First-principles data

[r2SCAN+rVV10] Au2SiTe3 in Cc, No. 9: elastic constant (C44) = 24.2 GPa, elastic constant (C55) = 10.7 GPa, elastic constant (C66) = 16.1 GPa, elastic constant (C15) = 3.9 GPa, elastic constant (C25) = 0.1 GPa, elastic constant (C35) = 3.6 GPa
[r2SCAN] Cu5Pd6V in Cmmm, No. 65: log moment slope with log volume = 2.58, hydrostatic bulk modulus = 171 GPa
[r2SCAN+rVV10] NbTe3 in P21/m, No. 11: permittivity at 633 nm (ε1) = 9.0, permittivity at 633 nm (ε2) = 11
[r2SCAN+U and HSE06] MoNbCa2O6 in C2/m, No. 12: strongest infrared line = 543 cm-1, strongest infrared line's intensity = 2532 km/mol, total infrared intensity = 13418 km/mol, highest polar longitudinal frequency = 756 cm-1
[r2SCAN] Au7In2SnBi2 in C2/m: field gradient Vzz (Bi) = 14.8 ×10²¹ V/m², field gradient's asymmetry (Bi) = 0.19, quadrupole coupling size (Bi) = 151 MHz, highest NQR line (Bi) = 25.1 MHz
[r2SCAN] Cu2PSe4 in I-42m, No. 121: shear modulus = 13.9 GPa, Young's modulus = 37.4 GPa, Poisson ratio = 0.35, density = 4.99 g/cm³, hydrostatic bulk modulus = 39.9 GPa, universal anisotropy index = 1.9
[r2SCAN] AlOs3Si2 in P4/mmm, No. 123: mean Bader charge (Os) = -1.53 e, mean Bader charge (Al) = 2.26 e, mean Bader charge (Si) = 1.17 e
[r2SCAN] ZnAlAsSe in R3m: mean Bader basin volume (Zn) = 15.2 Å³, mean Bader basin volume (Al) = 7.1 Å³, mean Bader basin volume (As) = 36.7 Å³, mean Bader basin volume (Se) = 32.2 Å³